Calculated properties

Ta₃Se (P4/nmm) by r2SCAN+rVV10 => unit cell volume 149.7 Å³, number of formula units Z 2, volume per atom 18.71 Å³
Ag (Im-3m) by MACE-MPA-0 (machine-learned potential) => volume of the unit cell 36.52 Å³, number of atoms in the cell 2
Bi₃SbTe₆ (R3m) by SevenNet-0+D3(BJ) (machine-learned potential) => volume of the conventional unit cell (hexagonal axes, 30 atoms) 989.0 Å³
CaYRuH₆ (F-43m) by DFT (r2SCAN) => conventional cell volume 361.8 Å³, number of formula units Z 4
Na₄ZnCdS₄ (I222) by DFT (r2SCAN) => conventional cell volume 446.4 Å³, number of formula units Z 2
SnSiS₂Se₂ (Pm) by PBE+D3(BJ) => unit cell volume 130.3 Å³, number of formula units Z 1
RbZnAs (P6₃/mmc) by hybrid DFT (HSE06) => volume of the conventional unit cell (6 atoms) 173.7 Å³
TaTi (Pm-3m) by EAM (force field) => volume of the conventional unit cell (2 atoms) 35.69 Å³
HfTiO₄ (P2₁/m) by DFT-LDA => volume of the conventional unit cell (12 atoms) 123.9 Å³
Cs₂UI₂Br₄ (I4/mmm) by r2SCAN+U => volume of the unit cell (Z = 2) 771.8 Å³, volume per atom 42.88 Å³
EuIr9P5 (P63/mmc) by PBE+U => volume of the conventional unit cell (30 atoms) 498.0 Å³
Ba₃SnTe₄ (Pmm2) by DFT (r2SCAN) => conventional cell volume 336.9 Å³, number of atoms in the cell 8, volume per atom 42.12 Å³
ZrWN (P4/nmm) by DFT (r2SCAN) => conventional cell volume (Z = 2) 86.81 Å³, volume per atom 14.47 Å³
Rb₃Mn₂O₈ (R-3m) by DFT (r2SCAN) => volume of the unit cell (hexagonal axes, 39 atoms) 668.8 Å³
In₅GaAl₂O₁₂ (P1) by DFT (PBEsol) => volume of the conventional unit cell 229.9 Å³, number of atoms in the cell 20
BaCdSbAs (Imm2) by DFT (r2SCAN) => unit-cell volume 478.2 Å³, number of formula units Z 4